## MgV$_{3}$O$_{6}$ (space group P1)
r2SCAN+U results
magnetisation: 0.52 T

## Ti$_{6}$RhZn$_{5}$ (space group Immm)
DFT-r2SCAN results
states at the Fermi level per eV per atom of its element (Ti 3d): 0.84
states at the Fermi level per eV per atom of its element (Rh 4d): 0.65
states at the Fermi level per eV per atom of its element (Zn 3d): 0.010

## anatase (TiO$_{2}$), $\mathrm{Va_{O}}$-$\mathrm{Mg_{Ti}}$ complex
DFT-r2SCAN results
remark: Mg_Ti–v_O(+2) is lower with its parts further apart; the host may rearrange around Mg_Ti–v_O(+2)
transition level above valence band (+2/0): 0.19 eV

## Cu$_{2}$TiSe$_{3}$ (space group C2/m)
DFT-r2SCAN results
static dielectric constant: 22